Simulation summary

| Crystal | Symmetry | Functional | Formation enthalpy [eV per atom] |
|---|---|---|---|
| RbCu3SSe | P3m1, No. 156 | MACE-MPA-0 (machine-learned potential) | -0.49 |